Calculated properties

## ErS₂Tl (R-3m)
r2SCAN results
electronic permittivity by r2SCAN: 6.58

## MgO₆Pd₃ (Cmmm), temperature: 600 K
r2SCAN results
median free path (heat carriers): 40 nm
median speed (heat carriers): 3.5 km/s
median lifetime (heat carriers): 8.7 ps

## cubic AsBaPt
r²SCAN+rVV10 results
density: 8.88 g/cm³
energy above competing phases: -101 meV/atom
cohesive energy: 4.95 eV/atom
states at Fermi level: 0.29 per eV per atom

## DyOF (R-3m), C on O's site
r²SCAN with HSE06 band edges results
remark: further charges may be stable
unpaired electrons (charge +4): 0.00
unpaired electrons (charge +2): 2
unpaired electrons (charge +1): 1
unpaired electrons (charge 0): 2
unpaired electrons (charge -1): 1
unpaired electrons (charge -2): 0.00

## α-tin monosulfide (Pnma), biaxially strained by +1.6% in the (001) plane, cell otherwise fixed
r2SCAN results
mean electron effective mass: 0.29 electron masses
observed: unstrained SnS (orthorhombic, Pnma): electron mass 0.45 m_e (density-of-states)

## Fe₆Sn₆Y (P6/mmm)
r2SCAN results
net magnetic moment: 0.00 μB per atom

## Sc2Zn2In (Cmmm)
r2SCAN results
shear modulus: 47.5 GPa
Young's modulus: 119 GPa
Poisson ratio: 0.25
density: 5.80 g/cm³
hydrostatic bulk modulus: 79.0 GPa
universal anisotropy index: 0.37

## CaCl₆CrK (P-31c)
r²SCAN+U+rVV10 results
Curie temperature: 1.0 K
mean field temperature: 1.3 K
Curie Weiss temperature: 1.3 K
magnon bandwidth: 0.29 meV
spin wave stiffness: 1.8 meV Å²
exchange stiffness: 0.01 pJ/m

## KVCl4 (I-4)
r²SCAN+U+rVV10 results
density: 2.31 g/cm³

## Ca₂Rh₃Y₂ (R-3m)
r2SCAN results
formation energy: -0.60 eV per atom

## Mg₂Pd₃Y₃ (P6₃/mcm)
r2SCAN results
mean Bader basin volume (Y): 18.8 Å³
mean Bader basin volume (Mg): 7.0 Å³
mean Bader basin volume (Pd): 34.7 Å³

## At₅Ba₅Ga (C2/m)
r²SCAN+rVV10 results
volume: 49.8 Å³ per atom